DFT results

We ran r²SCAN on VNi2Pd in I4/mmm and found that its Vzz at the V nucleus is 0.67 ×10²¹ V/m², its electric field gradient asymmetry η at the vanadium nucleus is 0.48, its V quadrupolar coupling constant CQ (absolute value) is 0.847 MHz, its highest zero-field quadrupole resonance frequency of the V nuclei is 0.177 MHz, its Vzz at the Ni nucleus is -0.19 ×10²¹ V/m² and its electric field gradient asymmetry η at the nickel nucleus is 0.92.